First-principles data

InBi₃S₂SeTe₃ (space group Imm2) by SOGGA (remark: doubtful: it includes the strain energy of another functional's geometry) -> mixing enthalpy with respect to Imm2 In₄S₂SeTe₃ and Imm2 Bi₄S₂SeTe₃ -3.940 meV/atom